Calculated properties

1. TaTiN2 (Cm, no. 8): GGA-PBEsol cell volume V 197.9 Å³, number of atoms in the cell 16